Q: What does r²SCAN give for KAgBiCl$_6$ [C2, No. 5]?
A: The cell volume (Z = 2) is 565.1 Å³.

Task: estimate the r²SCAN result for KCrTe2 [R-3m].
Answer: cell volume V (hexagonal axes) 356.0 Å³, number of atoms in the cell 12 and volume per atom 29.66 Å³

Task: estimate the GGA-PBEsol result for TiHfSb [I4/mmm, No. 139].
Answer: unit cell volume 241.4 Å³ and number of formula units Z 4

Q: What does PBEsol+D3(BJ) give for rhombohedral Sb [R-3m]?
A: The unit cell volume (hexagonal axes, 6 atoms) is 168.3 Å³ and the volume per atom is 28.05 Å³.

Task: estimate the r²SCAN result for Ca$_3$ZnO [Cmcm, No. 63].
Answer: unit-cell volume (20 atoms) 454.6 Å³

Q: What does GGA-PBEsol give for ordered AlGeSe$_{1.5}$S$_{0.5}$ [Fmm2, No. 42]?
A: The unit cell volume (32 atoms) is 699.7 Å³.

Q: What does HSE06 give for Rb$_2$CdPb [Cmcm, No. 63]?
A: The unit cell volume (Z = 4) is 707.6 Å³.

Q: What does r²SCAN+rVV10 give for Ac$_2$NCl$_3$ [Ibam, No. 72]?
A: The cell volume V (24 atoms) is 633.4 Å³.

Task: estimate the r²SCAN result for MoBe$_3$ [R$\bar{3}$m, No. 166].
Answer: volume of the unit cell (hexagonal axes, 36 atoms) 346.3 Å³ and volume per atom 9.620 Å³

Task: estimate the GGA-PBEsol result for Cd2Zn3Se3Te2 [R3m].
Answer: cell volume (hexagonal axes) 804.3 Å³, number of formula units Z 3 and volume per atom 26.81 Å³

Q: What does r²SCAN give for La$_2$Pt$_3$PdSn$_2$ [P3m1, No. 156]?
A: The cell volume V is 177.3 Å³ and the number of atoms in the cell is 8.

Task: estimate the LDA result for alpha-plumbic oxide [Pbcn, No. 60] (remark: doubtful: it relaxed to a cell whose proportions differ from the given one's by over 8%).
Answer: cell volume (Z = 4) 156.4 Å³